Calculated properties

Crystal & Symmetry & Functional & d$_{NN}$(Ca–P) [Å] & d$_{NN}$(Ca–Bi) [Å] \\
\hline
Ca$_{6}$Bi$_{3}$P & C2/m, no. 12 & r2SCAN+rVV10 & 2.77 & 3.03 \\